ThNi2Si2 in I4/mmm, #139 / r²SCAN / unit cell volume (10 atoms) 157.7 Å³
CaOBr in C2/m, #12 / PBEsol (remark: doubtful: two programs disagree under PBEsol) / cell volume 277.7 Å³ / number of formula units Z 4
Ca2CoNiSi6 in P4mm / r²SCAN / volume of the conventional unit cell 157.9 Å³ / number of atoms in the cell 10
Cu2FeSiSe4 in I-42m / r²SCAN / cell volume V 336.8 Å³ / number of formula units Z 2
La6SbPSe4 in C2/m / HSE06 / conventional cell volume (24 atoms) 698.7 Å³
anti-bixbyite magnesium nitride / r2SCAN+rVV10 / unit-cell volume (Z = 16) 975.2 Å³
Mo2RhNi in P4/mmm, #123 / r²SCAN / cell volume (Z = 1) 54.94 Å³ / volume per atom 13.73 Å³
CaBi2 in I4_1/amd, #141 / r2SCAN+rVV10 / cell volume V (Z = 8) 734.9 Å³
WZrSiGe in Pmm2 / r²SCAN / unit cell volume (8 atoms) 135.7 Å³ / volume per atom 16.96 Å³
HfZr2 in P6/mmm, #191 / AM05 / volume of the unit cell 65.49 Å³ / number of formula units Z 1
TlCu2SbS4 in P3_121, #152 / HSE06 / cell volume 558.0 Å³ / number of atoms in the cell 24
MgPd2Sn in I4/mmm, #139 / r²SCAN / unit-cell volume 267.7 Å³ / number of atoms in the cell 16 / volume per atom 16.73 Å³
MnZrI6 in P-31c, #163 / r2SCAN+U+rVV10 / volume of the unit cell 603.7 Å³ / number of formula units Z 2
MgZnTe2 in R3m, #160 / MACE-MPA-0 (machine-learned potential) / volume of the unit cell (hexagonal axes, 12 atoms) 386.7 Å³ / volume per atom 32.22 Å³
NbWSSe3 in P3m1, #156 / rev-vdW-DF2 / unit cell volume 248.0 Å³ / number of formula units Z 2
Tl2Pt2O7 in Fd-3m, #227 / r²SCAN / unit cell volume 1059 Å³ / number of atoms in the cell 88